First-principles data

PET-MAD-S 1.6+D3(BJ) (machine-learned potential) predicts that GaAlIn2SSe3 (P3m1, no. 156) has a unit cell volume (8 atoms) of 208.7 Å³ and a volume per atom of 26.08 Å³. SevenNet-0 (machine-learned potential) gives ZrTiO4 (Pmma) a unit cell volume of 160.0 Å³ and a number of atoms in the cell of 12. PBE+D3(BJ) predicts that Ti2ZrHfSe8 (P2/m, no. 10) has a unit-cell volume of 267.8 Å³, a number of formula units Z of 1 and a volume per atom of 22.31 Å³. DFT-r2SCAN gives Ga2MgSc (P4/mmm, no. 123) a conventional cell volume (4 atoms) of 71.80 Å³ and a volume per atom of 17.95 Å³. DFT-r2SCAN predicts that InBN2 (R3m, no. 160) has a unit cell volume (hexagonal axes) of 127.0 Å³ and a number of formula units Z of 3. PET-MAD-S 1.6 (machine-learned potential) predicts that Pb4SSe2Te (C2/m, no. 12) has a unit cell volume of 482.7 Å³ and a number of atoms in the cell of 16. MACE-MPA-0 (machine-learned potential) predicts that NiCoCaAs2 (I-4m2, no. 119) has a cell volume of 165.9 Å³, a number of atoms in the cell of 10 and a volume per atom of 16.59 Å³. DFT-r2SCAN gives Ir2Sr2O7 (Fd-3m, no. 227) a cell volume of 1134 Å³ and a number of atoms in the cell of 88. DFT-PBEsol gives InHgRbBr6 (P312, no. 149) a volume of the conventional unit cell of 328.8 Å³ and a number of atoms in the cell of 9. DFT (LDA) gives SiTeS (Ima2, no. 46) a unit cell volume of 332.2 Å³, a number of atoms in the cell of 12 and a volume per atom of 27.69 Å³. DFT-PBEsol predicts that AlGa6BN4As4 (P1, no. 1) has a cell volume (Z = 1) of 247.4 Å³. DFT-r2SCAN predicts that MgCdS2 (Cmc2_1, no. 36) has a unit cell volume of 358.6 Å³ and a number of formula units Z of 4. DFT-r2SCAN predicts that Al2GaP3 (P3m1, no. 156) has a cell volume V (6 atoms) of 122.8 Å³. PBE+U gives Li3Cr3VO8 (C2/m) a cell volume (Z = 2) of 295.5 Å³. PET-OMAD-S (machine-learned potential) predicts that M-type LuTaO4 (C2/c) has a unit cell volume of 283.2 Å³, a number of formula units Z of 4 and a volume per atom of 11.80 Å³. r2SCAN-L predicts that ScSi2 (P6/mmm) has a unit cell volume of 50.29 Å³ and a number of formula units Z of 1. MEAM (force field) predicts that Zr (Ibam) has a volume of the conventional unit cell (12 atoms) of 279.1 Å³. SevenNet-l3i5 (machine-learned potential) predicts that Bi4Se3O4 (Amm2, no. 38) has a unit cell volume (22 atoms) of 443.2 Å³. DFT-r2SCAN gives MnCuSrSe3 (Cmcm, no. 63) a volume of the conventional unit cell of 524.8 Å³ and a number of formula units Z of 4. DFT-r2SCAN gives Zn3LaCa2 (Cmmm, no. 65) a volume of the unit cell of 604.6 Å³, a number of atoms in the cell of 24 and a volume per atom of 25.19 Å³. SevenNet-l3i5 (machine-learned potential) gives Ge2Pb3C3Sn2 (R3m, no. 160) (remark: doubtful: it relaxed to a cell whose proportions differ from the given one's by over 8%) a volume of the conventional unit cell (hexagonal axes) of 680.0 Å³, a number of formula units Z of 3 and a volume per atom of 22.67 Å³. DFT-HSE06 predicts that VPrO4 (I4_1/amd, no. 141) has a unit-cell volume (Z = 4) of 354.5 Å³. DFT-r2SCAN gives La5NSe4 (C2/m, no. 12) a conventional cell volume of 1058 Å³ and a number of formula units Z of 4. r2SCAN+rVV10 predicts that TiBeCu2S4 (P-42m, no. 111) has a unit cell volume of 135.7 Å³ and a number of formula units Z of 1. DFT-PBEsol gives PtSnS4 (Imma, no. 74) a cell volume of 524.9 Å³ and a number of formula units Z of 4. MACE-MPA-0 (machine-learned potential) predicts that BeSe (P4_2/mnm, no. 136) has a unit-cell volume (Z = 4) of 149.4 Å³. PET-OMAD-S (machine-learned potential) gives ordered Al0.5In0.5P (P-4m2, no. 115) a cell volume V of 91.06 Å³ and a number of atoms in the cell of 4. GFN1-xTB (tight binding) gives zinc-blende BP a cell volume of 95.75 Å³ and a number of formula units Z of 4. PET-OMAD-S (machine-learned potential) predicts that Sr2MgTeO6 (C2/m) has a unit-cell volume (Z = 2) of 254.9 Å³. DFT-PBEsol gives Cd2Sn2SeTe3 (C2/m, no. 12) a conventional cell volume (16 atoms) of 444.0 Å³. DFT-r2SCAN predicts that stishovite (SiO2) (P42/mnm) has a unit cell volume (Z = 2) of 46.75 Å³. DFT-PBEsol gives Ni3Mg2As (P6_3/mmc, no. 194) a conventional cell volume (Z = 2) of 159.3 Å³.